Computed values

Q: What does r²SCAN+U give for FeGaTeO6 (P-31c)?
A: The B/G ratio is 1.93, the compressional wave velocity is 7.23 km/s, the transverse wave speed cT is 4.00 km/s, the Debye velocity is 4.46 km/s, the ΘD is 605 K and the κ_min is 1.8 W/mK.